Formula & Theory & Remark & Vibrational entropy at 300 K [k_B per atom] & Zero-point energy [meV/atom] \\
\hline
a-Zn0.77Ge0.13W0.1O1.33 & r2SCAN+rVV10 & a learned potential made the glass & 2.72 & 64.0 \\
a-Si0.95B0.05OxNy (N/(N+O) = 0.2) & r2SCAN+rVV10 & a learned potential made the glass; the cells have voids & 1.56 & 107 \\